First-principles data

Crystal	Symmetry	Method	Electronic permittivity	Lowest optical vibration at Γ [cm⁻¹]	Highest vibration at Γ, with the longitudinal shift [cm⁻¹]
AsTe₂Tl	R-3m	r²SCAN	30.98	24	172